Formula  Symmetry  Case  Functional  Remark  Result
La₂MgSiO₆  C2/m  with the lattice vectors of MgLa₂TiO₆  HSE06+BSE  doubtful  binding energy of the lowest zero-momentum exciton 0.494 eV; 589 nm refractive index with excitonic contributions included 2.135
TiSmO₃Cl  C2/m  (0 1 0)-oriented surface, terminated by TiSmO3Cl over TiSmO3Cl  DFT (r2SCAN)  -  outward relaxation of surface Cl atoms relative to the slab center 0.20 Å; outward relaxation of surface Sm atoms relative to the slab center -0.07 Å; outward relaxation of surface Ti atoms relative to the slab center -0.22 Å